- Co₃Ge (space group P6₃/mmc, #194): MS-PBEl electronic density of states near the Fermi level (within about 0.2 eV) 0.662 states/eV per atom, spin polarization near the Fermi level -29.58 %, maximum spin magnetic moment on a single atom 1.396 Bohr magnetons
- ScPd₂O₄ (space group I4₁/a, #88): r2SCAN scandium electric field gradient (V_zz) 3.27 ×10²¹ V/m², EFG asymmetry parameter η at the Sc site 0.00, Sc NQCC (absolute value) 17.4 MHz, highest zero-field quadrupole resonance frequency of the Sc nuclei 3.73 MHz, oxygen electric field gradient (V_zz) -9.17 ×10²¹ V/m², EFG asymmetry parameter η at the O site 0.41
- melt-quenched amorphous Zr₁₇.₄Ta₁₀.₉Sc₃.₉O₆₇.₈: r2SCAN+rVV10 (remark: a learned potential made the glass) density 6.272 g cm⁻³, tensile modulus 123 GPa, average cation coordination 6.29, average nearest-neighbor bond length 2.083 Å, energy of formation -3.44 eV/atom
- half-Heusler NiTbSb, n-type conduction: r2SCAN+SOC (remark: The undoped crystal's own electrons and holes change the coefficient by 10 μV/K or more up to 10¹⁹ per cm³ at 600 K and up to 10²⁰ at 900 K, and the second set's often at heavier doping and lower temperature too. Those values, of which some even have their sign reversed, hang on the gap, and on giving electrons and holes the same relaxation time. In the DFT code and without spin-orbit coupling, HSE06 gives these bands a gap of 0.47 eV) maximum power factor divided by relaxation time at 300 K 23 ×10¹⁰ W/(m K² s), maximum power factor divided by relaxation time at 600 K 58 ×10¹⁰ W/(m K² s), maximum power factor divided by relaxation time at 900 K 97 ×10¹⁰ W/(m K² s)
- InPt₂SrGe (space group P4/nmm, #129): r2SCAN real dielectric function ε_1(633 nm) -8.9, imaginary part of the dielectric function at 633 nm 11
- RhGaCoS₄ (space group P4₁22, #91): r2SCAN density 5.03 g cm⁻³
- FeK₂O₆I (space group Fm3̄m, #225): HSE06 (remark: not the ground state) theoretical largest eigenvalue gap in the neighborhood of the Fermi level 1.744 eV, theoretical energy separation between the highest filled and lowest empty states 1.744 eV, maximum spin magnetic moment on a single atom 4.203 Bohr magnetons
- Tl₂Ru₃IrSc₆ (space group I4mm, #107): SG4 electronic density of states near the Fermi level (within about 0.4 eV) 0.413 states/eV per atom, ΔH_mix relative to Sc₃Ru₂Tl (P4/mmm) and Sc₃Ir₂Tl (P4/mmm) -13.16 meV per atom
- GaPtPd₂ (space group Fmmm, #69): r2SCAN plasma frequency 4.14 eV, rms electron group velocity at E_F 4.04 ×10⁵ m/s, product of electrical resistivity ρ and carrier mean free path λ 14.0 ×10⁻¹⁶ Ω m², ħω_p,min 4.06 eV, highest plasma frequency ω_p in any direction 4.23 eV, resistivity scaling figure of merit ρλ for the best axis 12.4 ×10⁻¹⁶ Ω m²
- YCo2RhB2 (space group Cmmm): r2SCAN C11 372 GPa, C12 99.1 GPa, C13 161 GPa, C22 416 GPa, C23 131 GPa, C33 323 GPa
- LaGa₂(0001)/monoclinic HfZrO₄(001) [ferroelectric hafnia (100)]: r2SCAN+rVV10 shortest interatomic distance across the interface 2.26 Å, interface dipole potential -0.48 eV
- CeCrB₂O₆ (space group R3̄, #148), T/K = 300: r2SCAN+U median MFP of heat-carrying phonons 36 nm, median group velocity v_g of the heat carriers 3.4 km s⁻¹, κ-weighted median phonon relaxation time 11 ps